Task: estimate the r2SCAN result for KSnP (space group P3m1).
Answer: net magnetization 0.00 μ_B/atom

Q: What does r2SCAN give for Al2O2Te (space group Cmc21, No. 36)?
A: The net magnetization is 0.00 μ_B/atom.